Calculated properties

Ga2AlSb3 in Imm2 / PET-MAD-S 1.6 (machine-learned potential) / unit-cell volume: 349.6 Å³ / number of formula units Z: 2
TiHfSe4 in C2/m, monoclinic / PBE+D3(BJ) / volume of the conventional unit cell: 268.7 Å³ / number of formula units Z: 2
GaAl5AuLa in P4mm, tetragonal / PBEsol / unit cell volume: 156.6 Å³ / number of formula units Z: 1
VMgLiO4 in I-4, tetragonal / r²SCAN / cell volume: 182.0 Å³ / number of atoms in the cell: 14
Ba6MgZnO8 in R32 / LDA / unit cell volume (hexagonal axes): 847.1 Å³ / number of atoms in the cell: 48 / volume per atom: 17.65 Å³
AlGaSb2 in Cm, monoclinic / r²SCAN / unit cell volume (24 atoms): 701.2 Å³
LaB2C2 in P4/mbm, tetragonal / PBEsol / unit cell volume: 113.3 Å³ / number of atoms in the cell: 10
Zn3SO2 in Cmc21 / r²SCAN / unit cell volume: 336.4 Å³ / number of atoms in the cell: 24
NiAs-type RhBi in P63/mmc / vdW-DF / cell volume V (4 atoms): 92.40 Å³
Sn2AsS in R-3m / HSE06 / cell volume (hexagonal axes, 12 atoms): 285.1 Å³
Cu2DyTbO4 in P-3m1, trigonal / r²SCAN / unit cell volume: 123.3 Å³ / number of formula units Z: 1
Rh2Y in Fd-3m, cubic / PBEsol / unit-cell volume (Z = 8): 412.6 Å³
Nb2FeCdO7 in Ima2, orthorhombic / PBE+U / volume of the conventional unit cell: 584.3 Å³ / number of formula units Z: 4
IrLi2KH6 in P-3m1, trigonal / SevenNet-0 (machine-learned potential) / volume of the conventional unit cell (10 atoms): 143.4 Å³ / volume per atom: 14.34 Å³
MgLa2Al7 in P-4m2 / PET-OMat-S (machine-learned potential) / unit cell volume: 218.9 Å³ / number of atoms in the cell: 10
ZrNa2PoO6 in R-3, rhombohedral / r²SCAN / cell volume (hexagonal axes, Z = 3): 384.6 Å³
AlY3N in Pm-3m, cubic / PET-OMAD-S (machine-learned potential) / unit cell volume: 105.7 Å³ / number of formula units Z: 1
GaMnZr2Hf3Sb2 in Amm2, orthorhombic / HSE06 / cell volume (Z = 2): 386.9 Å³ / volume per atom: 21.50 Å³
Na3SbS4 in I-42m / r²SCAN / unit cell volume: 458.6 Å³ / number of formula units Z: 2
Al2IrLi in Fm-3m, cubic / r²SCAN / cell volume V (16 atoms): 216.2 Å³
PtTi2 in I4/mmm, tetragonal / EAM (force field) / unit cell volume: 101.6 Å³ / number of atoms in the cell: 6 / volume per atom: 16.93 Å³
YCa2H7 in I4/mmm, tetragonal / r²SCANh / conventional cell volume: 220.6 Å³ / number of formula units Z: 2 / volume per atom: 11.03 Å³
ilmenite-type TiZnO3 / r²SCAN+U / volume of the unit cell (hexagonal axes): 309.9 Å³ / number of atoms in the cell: 30 / volume per atom: 10.33 Å³
TiAg3LiS4 in P-43m, cubic / PBEsol / conventional cell volume: 198.3 Å³ / number of formula units Z: 1